First-principles data

formula & space group & case & theory & surface formation energy [J m-2] \\
\hline
Ge$_{4}$Te$_{3}$Se (10$\bar{1}$1) & R3m & - & r²SCAN+rVV10 & 0.35 \\
Mg$_{2}$ZnN$_{2}$ (10$\bar{1}$0) & R$\bar{3}$m & - & DFT (r2SCAN) & 1.15 \\
Cs$_{2}$TlAs$_{4}$P$_{3}$ (10$\bar{1}$) & Cc & - & r²SCAN+rVV10 & 0.22 \\
ScZrAu$_{2}$Ga$_{2}$ (0001) & P$\bar{6}$m2 & top layer half a plane of Sc, then Au & DFT (r2SCAN) & 1.38 \\
ZrNb$_{2}$C$_{3}$ (103) & Immm & top layer ZrNb$_{2}$C$_{3}$, then ZrNb$_{2}$C$_{3}$ & DFT (r2SCAN) & 1.59 \\
Dy$_{2}$InGe$_{2}$ (100) & P4/mbm & - & DFT (r2SCAN) & 0.85 \\
Hf$_{2}$Mn$_{3}$Ni (02$\bar{2}$1) & R$\bar{3}$m & - & DFT (r2SCAN) & 2.10 \\
BiCrTb3Nd3Te & No. 174 & (21-30)-oriented surface & DFT (r2SCAN) & 0.86 \\